Calculated properties

## CaPtF6(01-12) grown on Cu3TaSe4(110)
r²SCAN+rVV10 with HSE06 band edges results
valence offset (film less substrate): -3.43 eV
conduction offset (film less substrate): -1.18 eV

## monoclinic GeSSe [P21/c, #14]
r²SCAN+rVV10 results
density: 3.95 g/cm³
energy above competing phases: 7 meV/atom
cohesive energy: 3.62 eV/atom
lab value: GeSSe (α): density 4 g/cm³

## monoclinic MgMo2O7 [P21, #4]
DFT-r2SCAN results
largest electrons' part of the Pockels coefficient: 0.81 pm/V

## monoclinic H2KO2P [C2/c, #15]
DFT-r2SCAN results
nearest neighbours (H–P): 1.42 Å
nearest neighbours (P–O): 1.51 Å
nearest neighbours (K–O): 2.73 Å